compound & symmetry & theory & remark & net moment [μB/formula unit] \\
\hline
Zr4Co3Ga & P4/mmm & SOGGA11 & another spin order may be lower & 1.59 \\
Sc$_{16}$O$_{21}$ & P$\bar{1}$ & r²SCAN & - & 0.00 \\
Ce2PdGa10 & I4/mmm & r²SCAN & - & 0.00 \\
Li$_{3}$S & P6$_{3}$/m & r²SCAN & - & 0.00 \\